* BaAg2SnTe3S (P1, No. 1): r2SCAN+rVV10 band centre from the valence band top (filled shells, S 3p) -3.50 eV
* barium platinum silicide Ba2PtSi (Cmcm, No. 63): DFT-r2SCAN bulk modulus 46 GPa
* sodium strontium selenide Na2SrSe2 (P-3m1, No. 164), biaxial ε∥ = -1%, (11-20) plane: DFT-HSE06 volume 27.4 Å³/atom
* strontium calcium telluride Sr5CaTe6 (C2/m, No. 12): r2SCAN+rVV10 and r2SCAN hole Frohlich coupling 1.59, hole polaron binding 35 meV, hole polaron mass 0.82 m_e, mean longitudinal polar phonon 22 meV
* RbAg3GeS4 (P21/m): r2SCAN+rVV10 mean electron mass 0.32 m_e
* calcium titanium rhenium oxide Ca2TiReO6 (P21/m, No. 11): r2SCAN+U shifted to the HSE06 gap theoretical onset above band gap 0.24 eV, onset of direct absorption at 10 per μm 2.53 eV, direct absorption at 589 nm 0.00 per μm, efficiency of an ideal solar cell 0.5 μm thick by direct absorption 12.0 %
* La2MgO2Se2 (P-4m2, No. 115), T = 300 K: DFT-r2SCAN median speed (heat carriers along the best direction) 1.7 km/s, median lifetime (heat carriers along the best direction) 8.8 ps
* strontium nickel uranium selenide SrNiUSe3 (Cmcm, No. 63): DFT-r2SCAN effective density of valence states at 300 K 8.1e+19 per cm³, distance to the next valence band of its spin 0.03 eV, distance to the valence top of the other spin 0.31 eV
* CdHg5S4Te2 (P3m1, No. 156): SevenNet-0 (machine-learned potential) lowest optical phonon at the zone centre (negative if imaginary) 13.09 cm⁻¹
* CuNiPtS4 (Imma): DFT-HSE06 theoretical gap of one spin 1.23 eV
* B1 sodium bromide, +1% strain applied along the [110] axis: DFT-PBEsol hole mass (harmonic mean over directions) 1.102 m_e, energy relative to the unstrained cell 0.099 meV/atom, uniaxial stress, positive in tension 0.267 GPa
* SrZrN2 (R-3m): DFT-r2SCAN bulk modulus 162 GPa
* amorphous Ta60La24Al16 oxide: r2SCAN+rVV10 (remark: a learned potential made the glass) density 7.05 g/cm³
* α-gallium sesquioxide, +3% strain applied along the [1-100] axis: DFT-r2SCAN lattice constant a 5.082 Å, lattice constant c 13.37 Å, density 6.382 g/cm³, mean distance to the nearest neighbour 1.919 Å, shortest distance from Ga to its first shell of neighbours 1.911 Å, longest distance from Ga to its first shell of neighbours 2.128 Å; vs experiment: unstrained Ga2O3 (corundum, R-3c): a = 4.982, c = 13.439 Å; unstrained Ga2O3 (α, R-3c): density = 6.48 g/cm³ (293 K)
* CsNaLa2Th5Sb8 (P3m1): r2SCAN+rVV10 energy of formation -1.09 eV/atom
* intermetallic TaW3 (Immm, No. 71): DFT-r2SCAN (remark: metallic, and in good metals electrons carry most of the heat) electronic thermal conductivity by Wiedemann Franz at 300 K 170 W/(m K), bulk over shear modulus 2.22, longitudinal sound speed 5.00 km/s, transverse sound speed 2.65 km/s, mean sound speed 2.96 km/s, Debye temperature 348 K, minimum lattice thermal conductivity 0.89 W/(m K)
* Zn2HgSTe2 (Imm2): DFT-r2SCAN volume 27.5 Å³/atom
* ordered CdS0.25Se0.75 (Pmmm, No. 47), at the lattice parameters of Sn4SSe3: SevenNet-0 (machine-learned potential) (remark: without LO-TO splitting) top optical phonon 169 cm-1
* yttrium scandium nitride YSc2N3 (P-3m1, No. 164): DFT-r2SCAN electron Frohlich coupling 0.574, electron polaron binding 44 meV, electron polaron mass 0.26 m_e, hole Frohlich coupling 0.764, hole polaron binding 58 meV, hole polaron mass 0.54 m_e
* black orthorhombic caesium lead triiodide: r2SCAN+rVV10 mean Bader charge (Cs) 0.83 e, mean Bader charge (Pb) 1.01 e, mean Bader charge (I) -0.62 e
* zinc manganese sulfide ZnMnS2 (P3m1, No. 156): DFT-r2SCAN elastic constant (C11) 100 GPa, elastic constant (C12) 50.0 GPa, elastic constant (C13) 47.5 GPa, elastic constant (C33) 127 GPa, elastic constant (C44) 20.8 GPa, elastic constant (C14) -0.5 GPa
* W (Pm-3n), -2.4% biaxial strain in the (110) plane: DFT-HSE06 theoretical band gap 0.00 eV; vs experiment: unstrained W (β, Pm-3n): band gap = 0 eV (a metal, no gap)
* I4/mmm K2HgO2 (001) covered by Fm-3m NaCl (100), fit 2: r2SCAN+rVV10 work of separation 0.216 J/m², shortest distance across 2.28 Å, interface dipole 1.11 eV
* intermetallic TaCu2In (Fm-3m, No. 225), biaxial ε∥ = +3%, (110) plane: PET-OMat-S (machine-learned potential) lowest optical phonon at the zone centre (negative if imaginary) 111.8 cm⁻¹
* Ni2(OH)3Cl (R-3m, No. 166): DFT-HSE06 theoretical band gap 4.12 eV
* intermetallic Cr3Mn (P4/mmm, No. 123): DFT-r2SCAN (remark: may be wrong, to judge by measurements) Curie temperature 2570 K, mean field temperature 3620 K, Curie Weiss temperature -5840 K, magnon bandwidth 787 meV
* Fm-3m Be2C (111) covered by P63/mmc MoTe2 (0001): r2SCAN+rVV10 work of separation 0.410 J/m², shortest distance across 3.18 Å, interface dipole 0.596 eV
* HgZnS2 (P-4m2): DFT-r2SCAN bulk over shear modulus 3.03, longitudinal sound speed 4.01 km/s, transverse sound speed 1.92 km/s, mean sound speed 2.16 km/s, Debye temperature 227 K, minimum lattice thermal conductivity 0.55 W/(m K)
* melt-quenched amorphous Ge33.33O66.67, Na_i defect, arithmetic mean over sites: DFT-r2SCAN (remark: the same calculation in HSE06 failed its lab check; a learned potential made the glass; only 1 of 6 sites gave a value) transition level above valence band (+1/0) 3.94 eV
* SrPbTe2 (R-3m): r2SCAN+rVV10 shifted to the HSE06 gap theoretical onset above band gap 0.26 eV, onset of direct absorption at 10 per μm 2.70 eV, direct absorption at 589 nm 0.00 per μm, efficiency of an ideal solar cell 0.5 μm thick by direct absorption 13.9 %
* S12A7 (I-4, No. 82): DFT-r2SCAN hydrostatic bulk modulus 97.4 GPa
* AuSbS2 (P-1, No. 2): r2SCAN+rVV10 hole mass (at 23° from the normal to the ab plane) 0.32 m_e, hole mass (at 9° from [110]) 1.9 m_e, hole mass (at 18° from [1−1−1]) 3.7 m_e